- amorphous Ta69Si31 oxide: DFT (r2SCAN) (remark: a learned potential made the glass) static relative permittivity 13.049
- amorphous Zn₂₇.₁Hf₁₂Ga₃.₉O₅₇: DFT (r2SCAN) (remark: a learned potential made the glass) static relative permittivity 14.771
- amorphous Si₃₀.₆Sr₁₂.₅O₂₃.₃N₃₃.₆: DFT (r2SCAN) (remark: a learned potential made the glass) static relative permittivity 9.784
- amorphous germanium-tellurium-selenium (12 at.% Ge, 24 at.% Te and 64 at.% Se): DFT (r2SCAN) (remark: a learned potential made the glass) static relative permittivity 13.634
- amorphous Si57Al16Mg16Sr11 oxide: DFT (r2SCAN) (remark: a learned potential made the glass) static relative permittivity 6.309
- amorphous HZO (Zr:Hf = 53:47): DFT (r2SCAN) (remark: a learned potential made the glass) static relative permittivity 20.987
- amorphous Al₃₀.₂Si₁₂.₃O₃₂.₈N₂₄.₇: DFT (r2SCAN) (remark: a learned potential made the glass) static relative permittivity 9.317
- amorphous ZTO (Sn:Zn = 62:38): DFT (r2SCAN) (remark: a learned potential made the glass) static relative permittivity 15.461
- amorphous Hf₂₄.₄Y₁₃.₈Si₂.₄O₂₉.₇N₂₉.₇: DFT (r2SCAN) (remark: a learned potential made the glass) static relative permittivity 22.3
- amorphous B₁₇Na₁₂.₈Si₁₂.₈O₅₇.₄: DFT (r2SCAN) (remark: a learned potential made the glass) static relative permittivity 5.05
- amorphous Zr₃₅Al₃O₃₆.₅N₂₅.₄: DFT (r2SCAN) (remark: a learned potential made the glass) static relative permittivity 27.555
- amorphous Si63Ti25B12 oxide: DFT (r2SCAN) (remark: a learned potential made the glass) static relative permittivity 4.995
- amorphous Ge2As3Se5: DFT (r2SCAN) (remark: a learned potential made the glass) static dielectric constant 9.79, ε∞ 7.62
- amorphous SiC₁.₁₇₄ (2.598 g/cm3): DFT (r2SCAN) (remark: a learned potential made the glass) static relative permittivity 11.237
- amorphous Si68Al32 oxide: DFT (r2SCAN) (remark: a learned potential made the glass) static relative permittivity 4.527